| formula | space group | system | method | longest distance from Te to its first shell of neighbours [Å] | change in volume [%] |
|---|---|---|---|---|---|
| monoclinic Cu2HgSSnTe3 | Cm, monoclinic | under 1.5 GPa pressure | r2SCAN meta-GGA | 2.814 | -2.636 |